Calculated properties

| compound | symmetry | case | functional | result |
|---|---|---|---|---|
| GaF3·3H2O | R3m | - | r2SCAN+rVV10 | shortest O–H distance 0.99 angstrom; shortest H–F distance 1.60 angstrom; shortest Ga–F distance 1.89 angstrom |
| C$_7$H$_{11}$MnN$_5$O$_7$ | P$\bar{1}$, No. 2 | - | r2SCAN+rVV10 | maximum spin moment within an atomic sphere 4.18 μ_B |
| Ga$_2$In$_6$Sr | P4/mmm, No. 123 | - | r2SCAN | average volume of strontium atoms by Bader partitioning 21.1 Å3; average volume of indium atoms by Bader partitioning 26.4 Å3; average volume of gallium atoms by Bader partitioning 25.4 Å3 |
| HgTe | P3221 | +1% biaxial strain in the (11-20) plane | PBEsol | frequency of the lowest Γ-point optical mode (negative values denote imaginary frequencies) 20.51 cm^-1 |